First-principles data

compound; space group; theory; remark; magnetic moment per formula unit [μB]
InCu₂Ho₆; #71; r2SCAN; 4f moments left out; 0.00
FeNi; R-3m; PBEsol; -; 3.09
TiAs; #194; PBE; -; 0.25
LiV4O5; Immm; r2SCAN; -; 0.00